Simulation summary

Formula  Symmetry  Theory  Plasma frequency ω_p [eV]  r.m.s. Fermi speed [×10⁵ m/s]  Product of electrical resistivity ρ and carrier mean free path λ [×10⁻¹⁶ Ω m²]  Minimum plasma frequency [eV]  Maximum plasma energy ħω_p [eV]  ρλ product along the best axis [×10⁻¹⁶ Ω m²]
Y2RhIn  P4/mmm  DFT (r2SCAN)  4.24  5.43  16.1  2.75  4.81  12.7